Calculated properties

B5N4Sb (space group I-4m2) by DFT-PBEsol -> cell volume (20 atoms) 163.3 Å³, volume per atom 8.165 Å³
TaMoN2 (space group Cmc21) by PET-OMAD-S (machine-learned potential) -> unit cell volume (Z = 4) 164.5 Å³
IrPtSi2 (space group Pmn21) by PET-MAD-S 1.6 (machine-learned potential) -> conventional cell volume (8 atoms) 117.0 Å³
Sr2RuO2S2 (space group Imm2) by DFT-PBE -> conventional cell volume (14 atoms) 259.6 Å³
RhBF6 (space group P-1) by DFT-r2SCAN -> unit cell volume (16 atoms) 229.1 Å³
PbCdH4 (space group P4/mmm) by DFT-PBE -> unit cell volume 76.47 Å³, number of atoms in the cell 6
CsNiO2F (space group Cmcm) by r2SCAN+U -> volume of the unit cell (20 atoms) 344.4 Å³, volume per atom 17.22 Å³
PtAgNiAl (space group Pmmm) by PET-OMat-S (machine-learned potential) -> cell volume V 57.30 Å³, number of formula units Z 1
CsTlGeCl5Br (space group Imm2) by PET-MAD-S 1.6 (machine-learned potential) -> unit cell volume (Z = 2) 524.8 Å³
fluorite-type ScH2 (space group Fm-3m) by DFT (LDA) -> unit cell volume (12 atoms) 102.4 Å³
Cr2NbN2 (space group C2/m) by r2SCAN+rVV10 -> conventional cell volume (30 atoms) 333.3 Å³, volume per atom 11.11 Å³
PtCuAl4 (space group Cmme) by PET-MAD-S 1.6 (machine-learned potential) -> unit cell volume 371.0 Å³, number of atoms in the cell 24
MgZnBeS3 (space group Cm) by r2SCAN+rVV10 -> unit cell volume (156 atoms) 2654 Å³
Rb3KCu4O4 (space group Imm2) by HSE12s -> unit cell volume 566.0 Å³, number of atoms in the cell 24, volume per atom 23.58 Å³
C24H20ClNO2Se2 (space group P-1) by HSE06+D3(BJ) -> volume of the conventional unit cell (Z = 2) 1095 Å³, volume per atom 10.95 Å³
Cs2SnTe4 (space group P-1) by r2SCAN+rVV10 -> unit cell volume (Z = 2) 621.5 Å³
ordered ZnTe0.5Se0.5 (space group I-42d) by DFT-HSE06 -> unit-cell volume 415.2 Å³, number of atoms in the cell 16
BaCaZr2O6 (space group Imm2) by DFT-PBE -> cell volume 285.7 Å³, number of formula units Z 2
CuZn2AlTe4 (space group Pnma) by r2SCAN+rVV10 -> conventional cell volume (32 atoms) 893.1 Å³
KAgO2 (space group C2/c) by TM -> conventional cell volume 308.8 Å³, number of formula units Z 4
Ag8HgIn8GeTe7S7 (space group P1) by HSEsol -> conventional cell volume 905.0 Å³, number of atoms in the cell 32
CdSn2As2 (space group R-3m) by r2SCAN+rVV10 -> cell volume V (hexagonal axes, Z = 3) 375.3 Å³, volume per atom 25.02 Å³
Hg2SnSiAs4 (space group I-4) by SevenNet-0 (machine-learned potential) -> cell volume V (16 atoms) 442.4 Å³, volume per atom 27.65 Å³
Sr2YNi3O8 (space group P4/mmm) by PBE+U -> unit cell volume 170.0 Å³, number of formula units Z 1